Task: estimate the r2SCAN with HSE06 band edges result for sulfur on the oxygen site (SO) in La$_{3}$ONS$_{2}$ in C2/m.
Answer: number of unpaired electrons (q = +1) 1 and number of unpaired electrons (q = 0) 0.00